Calculated properties

Compound; Symmetry; Method; Result
TiV2Mo; Immm; MACE-MPA-0 (machine-learned potential); "unit-cell volume 119.4 Å³; number of atoms in the cell 8; volume per atom 14.92 Å³"
CaYAuSe3; Cmcm, no. 63; r²SCAN; "cell volume 583.4 Å³; number of formula units Z 4"
Sn2Pb2GeSTe4; Imm2, no. 44; r²SCAN; volume of the unit cell (20 atoms) 633.8 Å³
Sr2AuP; P21/m, no. 11; r²SCAN+rVV10; unit cell volume (Z = 2) 219.9 Å³
fluorite CaF2; -; PET-MAD-S 1.6+D3(BJ) (machine-learned potential); conventional cell volume (Z = 4) 160.3 Å³
MnFe5Ni6; P4/mmm; MACE-MPA-0 (machine-learned potential); cell volume V (12 atoms) 137.2 Å³
NiAuCu2Sn4; P3m1, no. 156; GGA-PBE; unit cell volume (Z = 1) 158.5 Å³
TlCuSe; P63/mmc, no. 194; r²SCAN+rVV10; "volume of the conventional unit cell 139.7 Å³; number of formula units Z 2"
InSeO3F; P21/m, no. 11; SevenNet-0 (machine-learned potential); unit cell volume (Z = 2) 188.3 Å³
K2Li2SeTe; P4mm; AM05; "volume of the unit cell 162.8 Å³; number of atoms in the cell 6"
GeSb3; R-3m; SCAN+rVV10; "unit-cell volume (hexagonal axes, 24 atoms) 648.5 Å³; volume per atom 27.02 Å³"
Nb2CCl2 MXene; P-3m1, no. 164; r²SCAN+rVV10; "volume of the conventional unit cell 85.10 Å³; number of atoms in the cell 5"